r²SCAN run on MgCdSnO4 (space group Imma) finished: electron effective mass m* = 0.27 m₀
PBEsol run on Cs2SnClBr5 (space group I4mm) finished: electron effective mass m* = 0.37 m₀
MS2 run on ordered WS0.75Se1.25 (space group Pm) (remark: doubtful) finished: electron effective mass m* = 0.52 m₀
r2SCAN+D3(BJ) run on SnCl3F3Si (space group C2/m) finished: electron effective mass m* = 0.94 m₀
r²SCAN run on K2EuP4O12 (space group I-4) finished: electron effective mass m* = 0.53 m₀
r2SCAN+D4 run on C2H8BrN (space group C2/m), on the lattice of C2H8IN finished: electron effective mass m* = 0.88 m₀
r2SCAN+U run on MnAl2(PO4)2(OH)2·8H2O (space group P-1) finished: electron effective mass m* = 0.51 m₀
HSE06 run on Cs2GeBr3Cl2I (space group Cm) finished: electron effective mass m* = 0.39 m₀